Simulation summary

crystal & symmetry & case & theory & remark & result \\
\hline
EuMn2Sb2 & P-3m1 & - & r2SCAN+rVV10 & - & interband imaginary permittivity ε″ at 0.5 eV 7.4; interband imaginary permittivity ε″ at 0.75 eV 5.9; interband imaginary permittivity ε″ at 1 eV 3.9; interband imaginary permittivity ε″ at 1.25 eV 4.2; interband imaginary permittivity ε″ at 1.5 eV 5.0; interband imaginary permittivity ε″ at 2 eV 9.3 \\
B3 MgS & - & - & r2SCAN & signs depend on the cell's orientation & ionic part of the EO coefficient r$_{41}$ 0.69 pm/V \\
VS & P-6m2 & - & r2SCAN & - & R(450 nm) 57 %; R(550 nm) 49 %; R(633 nm) 51 %; R(650 nm) 51 % \\
Bi$_2$O$_2$ICl & P4mm & - & r2SCAN+rVV10 & - & O-site V$_{zz}$ 0.98 ×10²¹ V/m²; EFG asymmetry parameter η at the O site 0.56; unsigned quadrupole coupling constant (QCC) of O 0.609 MHz; highest nuclear quadrupole resonance frequency of oxygen 0.173 MHz; I-site V$_{zz}$ 3.15 ×10²¹ V/m²; EFG asymmetry parameter η at the I site 0.00 \\
AlAgTeS & Cc & - & HSE06 & - & calculated bandgap 2.41 eV \\
Rb2WF7 & C2/c & - & r2SCAN+U & - & magnetic moment at the W site 0.47 μ_B \\
PdCoGe$_2$ & Pmc2$_1$ & - & r2SCAN & - & DOS(E$_F$) 0.15 per eV per atom \\
Mg14CdZnO16 & Pmmm & - & r2SCAN & - & formation energy relative to the convex hull 37 meV/atom; cohesive energy 4.99 eV per atom; theoretical density 4.17 g/cm3 \\
AuPt$_3$B & R-3m & - & r2SCAN & - & formation energy per atom -0.21 eV per atom \\
AlFe$_8$Ta$_3$ & P3m1 & - & r2SCAN & - & saturation magnetization 1.16 T; spin polarization of the density of states at the Fermi level 20 % \\
RhCo$_4$Hf$_5$ & P4/mmm & - & r2SCAN & metallic, and in good metals electrons carry most of the heat & K/G 2.06; speed of longitudinal sound waves 4.56 km s⁻¹; S-wave velocity V$_S$ 2.47 km s⁻¹; average acoustic velocity 2.76 km s⁻¹; Θ$_D$ 325 K; minimum lattice thermal conductivity 0.83 W/(m·K) \\
InYLa$_2$O$_6$ & P2$_1$/c & electrons in the conduction band & r2SCAN with spin–orbit coupling & - & S (600 K, doping 1e+18 cm⁻³) -532 uV/K; S (600 K, doping 1e+19 cm⁻³) -337 uV/K; S (600 K, doping 1e+20 cm⁻³) -162 uV/K; S (600 K, doping 1e+21 cm⁻³) -65 uV/K \\
RbK3Ag4Se4 & I4mm & - & PET-MAD-S 1.6 (machine-learned potential) & - & volume 26.8 Å³ per atom \\
ordered Cd$_{0.125}$Zn$_{0.875}$Se & F-43m & - & r2SCAN & - & pressure derivative of the highest mode frequency 5.4 cm-1/GPa; Grüneisen parameter of the highest-frequency mode 1.60; γ$_{min}$ for phonon modes with ω ≥ 50 cm-1 -1.5; incompressibility 63 GPa \\
HgGe$_2$I$_4$ & R-3m & - & r2SCAN+rVV10 & - & DOS effective mass m$_d$* of the conduction band 0.38 m_0; N$_C$ (300 K) 5.8e+18 cm^-3; energy separation to the next conduction band 0.05 eV; effective mass (holes) 1.2 m_0; m*$_{DOS}$,h 2.3 m_0; effective valence band density of states (300 K) 8.9e+19 cm^-3 \\
LaPtSi3 & I4mm & - & r2SCAN & - & La-site V$_{zz}$ 2.86 ×10²¹ V/m²; EFG asymmetry parameter η at the La site 0.00; unsigned quadrupole coupling constant (QCC) of La 14.2 MHz; highest nuclear quadrupole resonance frequency of lanthanum 3.05 MHz \\
HgIn4P4S & R3m & holes & HSE06 with spin–orbit coupling & - & maximum power factor per unit relaxation time (PF/τ) for Seebeck magnitudes ≥ 100 μV/K at 300 K 4.9 ×10¹⁰ W/(m K² s); maximum power factor per unit relaxation time (PF/τ) for Seebeck magnitudes ≥ 100 μV/K at 600 K 21 ×10¹⁰ W/(m K² s) \\
high-temperature clinoenstatite (MgSiO$_3$) & - & cerium incorporated on the magnesium sublattice, site 4e at 0 0.74 0.25, in the growth that favours it most & r2SCAN with HSE06 band edges & further charges may be stable & formation energy E$_f$ of the defect with charge +2 for a Fermi level at the top of the valence band -4.37 eV; formation energy E$_f$ of the defect with charge +1 for a Fermi level at the top of the valence band -2.38 eV; formation energy E$_f$ of the defect with charge 0 for a Fermi level at the top of the valence band 3.85 eV \\
ZrCo5B2 & Immm & - & r2SCAN & - & interband imaginary permittivity ε″ at 0.5 eV 92; interband imaginary permittivity ε″ at 0.75 eV 70; interband imaginary permittivity ε″ at 1 eV 51; interband imaginary permittivity ε″ at 1.25 eV 35; interband imaginary permittivity ε″ at 1.5 eV 27; interband imaginary permittivity ε″ at 2 eV 25 \\
EuNaRb$_2$F$_6$ & I4/m & - & r2SCAN & - & total magnetic moment per atom 0.60 μB per atom \\
BSi$_2$As & I-42d & +1.5% biaxial strain in the (001) plane & PET-MAD-S 1.6+D3(BJ) (machine-learned potential) & - & softest optical mode frequency at q = 0 (negative if unstable) 155.9 cm-1 \\
BiGeF$_5$ & P1 & - & r2SCAN & - & electron Fröhlich parameter α$_e$ 6.09; hole–LO-phonon Fröhlich coupling α$_h$ 9.69; average LO phonon energy 45 meV \\
GaNiY & Pnma & (100) surface plane, outermost layer Y, subsurface Y & r2SCAN & - & work function φ 3.06 eV \\
tungstenite (WS$_2$) & P6$_3$/mmc & vacancy–oxygen complex ($\mathrm{V_{S}}$–$\mathrm{O_{S}}$) & HSE06 & - & pair binding energy for E$_F$ at the VBM (energy released on pairing) 0.04 eV; pair binding energy for E$_F$ at midgap (energy released on pairing) 0.04 eV; pair binding energy for E$_F$ at the CBM (energy released on pairing) 0.05 eV; pair binding energy for neutral pair from neutral constituents (energy released on pairing) 0.04 eV \\